DFT results

| compound | space group | system | method | remark | result |
|---|---|---|---|---|---|
| InZnAsSe | R3m, #160 | at 600 K | r2SCAN+rVV10 | - | a-axis lattice thermal conductivity of a single 100 nm grain 2.8 W/(m K); κL ∥ b (within one 100 nm grain) 2.8 W/(m K); c-axis lattice thermal conductivity of a single 100 nm grain 2.4 W/(m K) |
| K2Mn3H4P4O12 | R-3m, #166 | - | r2SCAN+U shifted to the HSE06 gap | - | lowest photon energy with direct absorption coefficient α_dir ≥ 1 μm⁻¹ 6.20 eV; calculated absorption onset energy minus bandgap 0.35 eV; lowest photon energy with direct absorption coefficient α_dir ≥ 10 μm⁻¹ 7.19 eV; linear absorption coefficient (direct transitions, 589 nm) 0.00 per μm; photovoltaic efficiency limit of a 0.5 μm film from direct optical transitions 0.0 % |
| Pd3SrSi2 | Imma, #74 | - | r2SCAN | - | C44 50.1 GPa; C55 59.3 GPa; C66 43.3 GPa |
| GaCa5 | P4/mmm, #123 | - | r2SCAN | - | L* (CIELAB colour) 87; color coordinate a* -3; CIELAB b* 13; CIE 1976 a,b chroma 14 |
| wurtzite GaN | - | Cr(Ga) | r2SCAN with HSE06 band edges | - | zero-phonon line for hole capture in charge state 0 2.37 eV; Franck-Condon shift dFC for capture of a hole by a center of charge 0 0.59 eV; average phonon energy for hole capture in charge state 0 75 meV; lower bound to the Huang-Rhys S factor for hole capture at a centre in charge state 0 7.9; classical hole capture barrier (q = 0) 1.33 eV; emission peak energy for radiative hole capture in charge state 0 1.78 eV |
| 64.5SiO2·35.5Na2O glass | - | - | r2SCAN+rVV10 | a learned potential made the glass; the cells have voids | density 2.34 g cm⁻³ |
| Al2BaSb2O7 | R32, #155 | - | r2SCAN | - | largest linear electro-optic coefficient 1.35 pm/V; largest product of the cubed refractive index and the Pockels coefficient 8.19 pm/V; maximum electro-optic figure of merit n³r/ε (ε along the field) 0.90 pm/V |
| CoCe6Br10 | P-1, #2 | - | r2SCAN+rVV10 | - | magnetic moment per atom 0.4 μB/atom |